DFT results

DFT (r2SCAN) gives cubic DyMg$_{3}$ (Fm$\bar{3}$m) a resistivity ρ at 300 K of 14.0 μΩ·cm. DFT (r2SCAN) gives trigonal SrLaAg$_{2}$As$_{2}$ (P$\bar{3}$m1) a resistivity ρ at 300 K of 90.4 μΩ·cm. DFT (PBEsol) gives hexagonal ordered Cu$_{3}$In$_{0.5}$Ga$_{0.5}$ (P$\bar{6}$m2) a resistivity ρ at 300 K of 5.5 μΩ·cm.